Calculated properties

CaAl<sub>4</sub>O<sub>7</sub> (C2/c, #15), temperature: 300, mass of: Ca, mass: 87.6 / Boltzmann equation in r2SCAN, with Ca's mass set to 87.6 / average lattice thermal conductivity at room temperature (BTE, r2SCAN) with the atomic mass of one element changed: 8.21 W/mK / lattice thermal conductivity along the most conductive direction at room temperature (BTE, r2SCAN, atomic mass of one element changed): 10.33 W/mK / lowest directional κ<sub>L</sub> at room temperature (r2SCAN, phonon BTE, mass of one element altered): 6.97 W/mK / κ<sub>lat</sub> anisotropy ratio (max/min) at room temperature from the r2SCAN phonon BTE with mass substitution on a single element: 1.48 / isotopically pure average lattice thermal conductivity at room temperature (r2SCAN, BTE, one element's mass changed): 8.26 W/mK / average phonon linewidth-to-frequency ratio at room temperature from the r2SCAN Boltzmann transport equation with the mass of one element modified: 1.21 %
cubic BaSnO3 (Pm-3m), temperature: 300, grain: 20, mass of: O, mass: 4.0 / Boltzmann equation in r2SCAN, with O's mass set to 4 / average lattice thermal conductivity at room temperature (BTE, r2SCAN) with the atomic mass of one element changed: 14.22 W/mK / lattice thermal conductivity along the most conductive direction at room temperature (BTE, r2SCAN, atomic mass of one element changed): 14.22 W/mK / lowest directional κ<sub>L</sub> at room temperature (r2SCAN, phonon BTE, mass of one element altered): 14.22 W/mK / κ<sub>lat</sub> anisotropy ratio (max/min) at room temperature from the r2SCAN phonon BTE with mass substitution on a single element: 1.00 / isotopically pure average lattice thermal conductivity at room temperature (r2SCAN, BTE, one element's mass changed): 14.91 W/mK / average phonon linewidth-to-frequency ratio at room temperature from the r2SCAN Boltzmann transport equation with the mass of one element modified: 2.12 %
LaGaTeO<sub>6</sub> (P-31c, #163), temperature: 300, mass of: La, mass: 23.0 / Boltzmann equation in r2SCAN, with La's mass set to 23 / average lattice thermal conductivity at room temperature (BTE, r2SCAN) with the atomic mass of one element changed: 9.35 W/mK / lattice thermal conductivity along the most conductive direction at room temperature (BTE, r2SCAN, atomic mass of one element changed): 10.59 W/mK / lowest directional κ<sub>L</sub> at room temperature (r2SCAN, phonon BTE, mass of one element altered): 6.85 W/mK / κ<sub>lat</sub> anisotropy ratio (max/min) at room temperature from the r2SCAN phonon BTE with mass substitution on a single element: 1.54 / isotopically pure average lattice thermal conductivity at room temperature (r2SCAN, BTE, one element's mass changed): 9.42 W/mK / average phonon linewidth-to-frequency ratio at room temperature from the r2SCAN Boltzmann transport equation with the mass of one element modified: 1.72 %
orthorhombic LaScO<sub>3</sub>, temperature: 300, mass of: La, mass: 88.9 / Boltzmann equation in r2SCAN, with La's mass set to 88.9 / average lattice thermal conductivity at room temperature (BTE, r2SCAN) with the atomic mass of one element changed: 5.27 W/mK / lattice thermal conductivity along the most conductive direction at room temperature (BTE, r2SCAN, atomic mass of one element changed): 5.55 W/mK / lowest directional κ<sub>L</sub> at room temperature (r2SCAN, phonon BTE, mass of one element altered): 4.76 W/mK / κ<sub>lat</sub> anisotropy ratio (max/min) at room temperature from the r2SCAN phonon BTE with mass substitution on a single element: 1.17 / isotopically pure average lattice thermal conductivity at room temperature (r2SCAN, BTE, one element's mass changed): 5.28 W/mK / average phonon linewidth-to-frequency ratio at room temperature from the r2SCAN Boltzmann transport equation with the mass of one element modified: 2.34 %
Hf<sub>6</sub>PtC<sub>4</sub> (Cmcm, #63), temperature: 300, mass of: C, mass: 60.0 / Boltzmann equation in r2SCAN+rVV10, with C's mass set to 60 (remark: without scattering by electrons; metallic, and in good metals electrons carry most of the heat; the lattice part leaves out scattering by electrons, so may be too high) / average lattice thermal conductivity at room temperature (BTE, r2SCAN) with the atomic mass of one element changed: 10.98 W/mK / lattice thermal conductivity along the most conductive direction at room temperature (BTE, r2SCAN, atomic mass of one element changed): 14.62 W/mK / lowest directional κ<sub>L</sub> at room temperature (r2SCAN, phonon BTE, mass of one element altered): 7.28 W/mK / κ<sub>lat</sub> anisotropy ratio (max/min) at room temperature from the r2SCAN phonon BTE with mass substitution on a single element: 2.01 / isotopically pure average lattice thermal conductivity at room temperature (r2SCAN, BTE, one element's mass changed): 11.12 W/mK / lattice thermal conductivity along the a axis at room temperature from the Boltzmann transport equation in r2SCAN with the atomic mass of one element changed: 14.62 W/mK
Li3TaTe4 (I-42m), temperature: 300, mass of: Li, mass: 63.5 / Boltzmann equation in r2SCAN, with Li's mass set to 63.5 / average lattice thermal conductivity at room temperature (BTE, r2SCAN) with the atomic mass of one element changed: 0.76 W/mK / lattice thermal conductivity along the most conductive direction at room temperature (BTE, r2SCAN, atomic mass of one element changed): 0.80 W/mK / lowest directional κ<sub>L</sub> at room temperature (r2SCAN, phonon BTE, mass of one element altered): 0.68 W/mK / κ<sub>lat</sub> anisotropy ratio (max/min) at room temperature from the r2SCAN phonon BTE with mass substitution on a single element: 1.17 / isotopically pure average lattice thermal conductivity at room temperature (r2SCAN, BTE, one element's mass changed): 0.77 W/mK / average phonon linewidth-to-frequency ratio at room temperature from the r2SCAN Boltzmann transport equation with the mass of one element modified: 4.02 %
Ca4GdSe5 (I4/m), temperature: 300, mass of: Gd, mass: 40.1 / Boltzmann equation in r2SCAN, with Gd's mass set to 40.1 (remark: without scattering by electrons or spins; metallic, and in good metals electrons carry most of the heat; the lattice part leaves out scattering by electrons, so may be too high) / average lattice thermal conductivity at room temperature (BTE, r2SCAN) with the atomic mass of one element changed: 16.43 W/mK / lattice thermal conductivity along the most conductive direction at room temperature (BTE, r2SCAN, atomic mass of one element changed): 17.61 W/mK / lowest directional κ<sub>L</sub> at room temperature (r2SCAN, phonon BTE, mass of one element altered): 15.83 W/mK / κ<sub>lat</sub> anisotropy ratio (max/min) at room temperature from the r2SCAN phonon BTE with mass substitution on a single element: 1.11 / isotopically pure average lattice thermal conductivity at room temperature (r2SCAN, BTE, one element's mass changed): 17.97 W/mK / lattice thermal conductivity along the a axis at room temperature from the Boltzmann transport equation in r2SCAN with the atomic mass of one element changed: 15.83 W/mK